BiFNiO2 (space group Cc) | r2SCAN+rVV10 | unit cell volume: 254.8 Å³ | number of atoms in the cell: 20 | volume per atom: 12.74 Å³
Dy11S16 (space group P2_12_12) | r2SCAN | conventional cell volume: 1149 Å³ | number of formula units Z: 2